When Ni3Cd3Te4 [Pm, No. 6] is calculated with GGA-PBEsol, the unit-cell volume (10 atoms) is 221.2 Å³.
We ran Stillinger-Weber (force field) on Hg2Zn2Se3Te [C2, No. 5] and found that its unit-cell volume is 427.6 Å³ and its number of formula units Z is 2.
We ran r²SCAN on Na4Cd4P2BiSb [Pm] and found that its unit-cell volume is 301.9 Å³, its number of atoms in the cell is 12 and its volume per atom is 25.16 Å³.
When MgHg6Se6Te [R3m, No. 160] is calculated with PET-OMat-S+D3(BJ) (machine-learned potential), the unit-cell volume (hexagonal axes) is 1257 Å³ and the number of formula units Z is 3.
When LiNi4O5 [I4/m, No. 87] is calculated with r²SCAN+U, the unit-cell volume is 176.2 Å³ and the number of atoms in the cell is 20.
We ran GGA-PBEsol on CuTlI4 [I-4, No. 82] and found that its unit-cell volume (Z = 2) is 455.2 Å³ and its volume per atom is 37.93 Å³.
We ran GGA-PBE on In3NAs2 [I-4m2, No. 119] and found that its unit-cell volume is 290.7 Å³, its number of formula units Z is 2 and its volume per atom is 24.22 Å³.
We ran r²SCAN+SOC on Ti4Si3Ge [Cmmm, No. 65] and found that its unit-cell volume is 237.0 Å³ and its number of atoms in the cell is 16.
We ran GFN1-xTB (tight binding) on InAl5P6 [Cm, No. 8] and found that its unit-cell volume is 536.0 Å³ and its number of formula units Z is 2.
We ran r²SCAN+rVV10 on C36H30I2P2Pd [P-1, No. 2] and found that its unit-cell volume (Z = 1) is 795.9 Å³.
We ran WC on Bi2Ge2S7 [C2/m, No. 12] and found that its unit-cell volume is 565.2 Å³, its number of formula units Z is 2 and its volume per atom is 25.69 Å³.
When GeSiC [I41md] is calculated with GGA-PBEsol, the unit-cell volume (12 atoms) is 167.2 Å³.
We ran r²SCAN on Ba2ThO4 [Cmce, No. 64] and found that its unit-cell volume (Z = 4) is 559.7 Å³.
When Cd3Be2Te5 [Imm2, No. 44] is calculated with GGA-PBEsol, the unit-cell volume (20 atoms) is 576.0 Å³.
We ran GGA-PBEsol on soda niter (NaNO3) and found that its unit-cell volume (hexagonal axes, 30 atoms) is 372.2 Å³.
When SnSi7 [I-42m] is calculated with SevenNet-0 (machine-learned potential), the unit-cell volume (16 atoms) is 348.2 Å³.